Simulation summary

Y4C7 (space group P21/c); r2SCAN meta-GGA; rms displacement at 298 K (Y, a): 0.071 Å; rms displacement at 298 K (Y, b): 0.071 Å; rms displacement at 298 K (Y, c): 0.071 Å; rms displacement at 298 K (C, a): 0.082 Å; rms displacement at 298 K (C, b): 0.071 Å; rms displacement at 298 K (C, c): 0.083 Å
Ba2AgF8 (space group Immm); r2SCAN meta-GGA; rms displacement at 298 K (F, a): 0.139 Å; rms displacement at 298 K (F, b): 0.150 Å; rms displacement at 298 K (F, c): 0.129 Å
MgCdSe2 (space group Pc); r2SCAN+rVV10; rms displacement at 298 K (Mg, a): 0.142 Å; rms displacement at 298 K (Mg, b): 0.147 Å; rms displacement at 298 K (Mg, c): 0.136 Å; rms displacement at 298 K (Cd, a): 0.146 Å; rms displacement at 298 K (Cd, b): 0.159 Å; rms displacement at 298 K (Cd, c): 0.145 Å
MnTeO3 (space group Pnma); r2SCAN+U; rms displacement at 298 K (Mn, a): 0.094 Å; rms displacement at 298 K (Mn, b): 0.085 Å; rms displacement at 298 K (Mn, c): 0.097 Å; rms displacement at 298 K (Te, a): 0.074 Å; rms displacement at 298 K (Te, b): 0.084 Å; rms displacement at 298 K (Te, c): 0.070 Å
Gd3NiAlS7 (space group P63); r2SCAN meta-GGA; rms displacement at 298 K (Gd, c): 0.091 Å; rms displacement at 298 K (Gd, perpendicular to c): 0.090 Å; rms displacement at 298 K (Ni, c): 0.093 Å; rms displacement at 298 K (Ni, perpendicular to c): 0.091 Å; rms displacement at 298 K (Al, c): 0.077 Å; rms displacement at 298 K (Al, perpendicular to c): 0.092 Å
Li3SbS3 (space group Pna21); r2SCAN meta-GGA; rms displacement at 298 K (S, a): 0.130 Å; rms displacement at 298 K (S, b): 0.114 Å; rms displacement at 298 K (S, c): 0.120 Å
YScW2N6 (space group C2/c); r2SCAN meta-GGA; rms displacement at 298 K (Y, a): 0.069 Å; rms displacement at 298 K (Y, b): 0.070 Å; rms displacement at 298 K (Y, c): 0.064 Å; rms displacement at 298 K (Sc, a): 0.077 Å; rms displacement at 298 K (Sc, b): 0.072 Å; rms displacement at 298 K (Sc, c): 0.072 Å
Sr6N2Te3 (space group R-3c); r2SCAN+rVV10; rms displacement at 298 K (Sr, c): 0.101 Å; rms displacement at 298 K (Sr, perpendicular to c): 0.104 Å; rms displacement at 298 K (N, c): 0.086 Å; rms displacement at 298 K (N, perpendicular to c): 0.100 Å; rms displacement at 298 K (Te, c): 0.110 Å; rms displacement at 298 K (Te, perpendicular to c): 0.096 Å
ordered Mg0.5Hg0.5O (space group C2/c); r2SCAN meta-GGA; rms displacement at 298 K (Mg, a): 0.079 Å; rms displacement at 298 K (Mg, b): 0.080 Å; rms displacement at 298 K (Mg, c): 0.084 Å; rms displacement at 298 K (Hg, a): 0.074 Å; rms displacement at 298 K (Hg, b): 0.094 Å; rms displacement at 298 K (Hg, c): 0.077 Å
BaPr2MnS5 (space group I4/mcm); r2SCAN meta-GGA; rms displacement at 298 K (Ba, c): 0.122 Å; rms displacement at 298 K (Ba, perpendicular to c): 0.111 Å; rms displacement at 298 K (Pr, c): 0.094 Å; rms displacement at 298 K (Pr, perpendicular to c): 0.085 Å; rms displacement at 298 K (Mn, c): 0.079 Å; rms displacement at 298 K (Mn, perpendicular to c): 0.101 Å
LaNiSi (space group I41md); r2SCAN meta-GGA; rms displacement at 298 K (La, c): 0.093 Å; rms displacement at 298 K (La, perpendicular to c): 0.093 Å; rms displacement at 298 K (Ni, c): 0.094 Å; rms displacement at 298 K (Ni, perpendicular to c): 0.097 Å; rms displacement at 298 K (Si, c): 0.090 Å; rms displacement at 298 K (Si, perpendicular to c): 0.094 Å
LiCuF4 (space group P21/c); r2SCAN meta-GGA; rms displacement at 298 K (Li, a): 0.193 Å; rms displacement at 298 K (Li, b): 0.199 Å; rms displacement at 298 K (Li, c): 0.184 Å; rms displacement at 298 K (Cu, a): 0.096 Å; rms displacement at 298 K (Cu, b): 0.099 Å; rms displacement at 298 K (Cu, c): 0.091 Å
NaTlS2 (space group R-3m); r2SCAN meta-GGA; rms displacement at 298 K (Na, c): 0.133 Å; rms displacement at 298 K (Na, perpendicular to c): 0.144 Å; rms displacement at 298 K (Tl, c): 0.129 Å; rms displacement at 298 K (Tl, perpendicular to c): 0.100 Å; rms displacement at 298 K (S, c): 0.109 Å; rms displacement at 298 K (S, perpendicular to c): 0.113 Å
SrGe(BO3)2 (space group R-3); r2SCAN meta-GGA; rms displacement at 298 K (Sr, c): 0.076 Å; rms displacement at 298 K (Sr, perpendicular to c): 0.088 Å; rms displacement at 298 K (Ge, c): 0.072 Å; rms displacement at 298 K (Ge, perpendicular to c): 0.056 Å; rms displacement at 298 K (B, c): 0.079 Å; rms displacement at 298 K (B, perpendicular to c): 0.065 Å
SrZnCr2O8 (space group R-3); r2SCAN meta-GGA; rms displacement at 298 K (O, c): 0.117 Å; rms displacement at 298 K (O, perpendicular to c): 0.109 Å
ErCoC2 (space group Amm2); r2SCAN meta-GGA; rms displacement at 298 K (Er, a): 0.062 Å; rms displacement at 298 K (Er, b): 0.064 Å; rms displacement at 298 K (Er, c): 0.064 Å; rms displacement at 298 K (Co, a): 0.074 Å; rms displacement at 298 K (Co, b): 0.053 Å; rms displacement at 298 K (Co, c): 0.056 Å